DFT results

Compound	Symmetry	Method	Result
cubic Sc3PbB	Pm-3m	r²SCAN	opaque-surface solar absorptance α_sol 51 %; luminous transmittance T_lum for a 10 nm thin film 24 %; absorptive part ε_2 of the interband dielectric function averaged from 800 to 2500 nm 17
α-molybdenum digermanide	-	r²SCAN	opaque-surface solar absorptance α_sol 54 %; luminous transmittance T_lum for a 10 nm thin film 21 %; hyperbolic window width 0.00 eV; absorptive part ε_2 of the interband dielectric function averaged from 800 to 2500 nm 8.4